Simulation summary

Q: What does DFT-PBEsol give for WNbCN in P3m1?
A: The density of states within about 0.2 eV of the Fermi level is 0.139 states/eV per atom, the Drude plasma energy (mean over directions) is 2.087 eV, the Drude plasma energy (in the basal plane) is 2.251 eV, the Drude plasma energy (along c) is 1.712 eV, the resistivity times mean free path, ρλ (mean over directions) is 41.66 10⁻¹⁶ Ω m² and the resistivity times mean free path, ρλ (in the basal plane) is 37.13 10⁻¹⁶ Ω m².

Q: What does DFT-PBE give for CrMnNaF6 in P-31c?
A: The formation energy is -2.58 eV/atom.